Computed values

Ag1 Cu1 Hg1 Se4 Si1 (I-4, No. 82); r2SCAN; calculated Eg^dir: 0.164 eV
Ge (100) with an IrSn overlayer; r2SCAN; energy per unit interface area: 0.65 J/m²